Calculated properties

Li3NiGa2 [Imm2]
functional: r²SCAN
unit cell volume (24 atoms): 315.4 Å³
volume per atom: 13.14 Å³

LiPSe2 [Cc]
functional: WC
unit-cell volume: 327.2 Å³
number of formula units Z: 4

Cs3BaSr2Cl9 (cesium barium strontium chloride) [P-3m1, #164]
functional: r2SCAN+rVV10
unit cell volume (Z = 1): 566.4 Å³
volume per atom: 37.76 Å³

GePdNi2Si4 [Pm]
functional: PET-OMat-S (machine-learned potential)
unit-cell volume (8 atoms): 120.0 Å³

Ru2CoAl3 intermetallic [P-3m1, #164]
functional: GGA-PBE
volume of the conventional unit cell: 77.80 Å³
number of formula units Z: 1

Ti3MoAl2 [P4/mmm]
functional: PET-MAD-S 1.6 (machine-learned potential)
unit cell volume (6 atoms): 96.52 Å³
volume per atom: 16.09 Å³

LaP [P63/mmc]
functional: r²SCAN
volume of the conventional unit cell (Z = 12): 675.1 Å³

Ti2SiC [P63/mmc]
functional: r2SCAN+rVV10
conventional cell volume (Z = 2): 102.3 Å³

Ni17Ge4Se4 [P4mm, #99]
functional: r2SCAN+rVV10
cell volume V: 318.2 Å³
number of atoms in the cell: 25

TaNbSe8 [P422]
functional: GGA-PBE
cell volume: 232.0 Å³
number of atoms in the cell: 10

Ti5Sn3Si [P63/mcm]
functional: r²SCAN
unit-cell volume: 321.3 Å³
number of formula units Z: 2
volume per atom: 17.85 Å³

In2AlF6 (indium aluminum fluoride) [C2/m, #12]
functional: GGA-PBEsol
cell volume (18 atoms): 249.9 Å³

CoCuPt intermetallic [P6_3/mmc, #194]
functional: MACE-MPA-0 (machine-learned potential)
cell volume: 79.64 Å³
number of atoms in the cell: 6

TaNbMo2 intermetallic [Fm-3m, #225]
functional: MACE-MPA-0 (machine-learned potential)
unit cell volume (16 atoms): 270.8 Å³

MgSn4O2(BO3)2 [P-4]
functional: r²SCAN
volume of the conventional unit cell: 257.6 Å³
number of formula units Z: 1

Fe [I4/mmm]
functional: r²SCAN
volume of the unit cell: 22.71 Å³
number of atoms in the cell: 2

Cs2LiVI6 (cesium lithium vanadium iodide) [P-3m1, #164]
functional: vdW-DF2
cell volume: 418.8 Å³
number of atoms in the cell: 10

YAuCuSi2 [I-4m2]
functional: GGA-PBEsol
unit cell volume: 166.0 Å³
number of formula units Z: 2

CeCr2B6 (cerium chromium boride) [Immm, #71]
functional: r²SCAN
volume of the conventional unit cell: 165.6 Å³
number of atoms in the cell: 18
volume per atom: 9.200 Å³

Nb2ZrPdSi4 [Pm]
functional: MS2
unit cell volume: 127.9 Å³
number of formula units Z: 1

Th2NiB10 (thorium nickel boride) [Pbam, #55]
functional: r²SCAN
cell volume V: 263.9 Å³
number of formula units Z: 2
volume per atom: 10.15 Å³

ZrAu intermetallic [P4/mmm, #123]
functional: MACE-MPA-0 (machine-learned potential)
conventional cell volume (2 atoms): 39.66 Å³

C15 TiCo2 [Fd-3m, #227]
functional: PET-OMat-S (machine-learned potential)
unit cell volume (24 atoms): 293.7 Å³

Ca2CuAgTe2F2 [P-4m2, #115]
functional: PET-MAD-S 1.6+D3(BJ) (machine-learned potential)
volume of the unit cell: 156.8 Å³
number of formula units Z: 1

TeCl2 [P21/m]
functional: r2SCAN+D4
cell volume V: 176.8 Å³
number of atoms in the cell: 6

Hf2ZrNi4Ge2Si2 [Immm, #71]
functional: r²SCAN
unit cell volume: 314.8 Å³
number of formula units Z: 2

3C-SiC [F-43m]
functional: MEAM (force field)
unit-cell volume: 82.85 Å³
number of formula units Z: 4

SiGeO4 [Cmmm, #65]
functional: GGA-PBE
volume of the unit cell (12 atoms): 107.1 Å³

Ga4P3As [P3m1, #156]
functional: PET-OMAD-S (machine-learned potential)
unit cell volume: 165.8 Å³
number of formula units Z: 1

La4NdRu4As2P2O6 [I4mm, #107]
functional: r²SCAN
unit cell volume (Z = 2): 673.7 Å³

MgZnNa2F6 (magnesium zinc sodium fluoride) [Fm-3m, #225]
functional: HSE
volume of the conventional unit cell: 496.9 Å³
number of atoms in the cell: 40
volume per atom: 12.42 Å³

SrBiFeNbO6 [R3, #146]
functional: r²SCAN
cell volume V (hexagonal axes): 395.5 Å³
number of atoms in the cell: 30
volume per atom: 13.18 Å³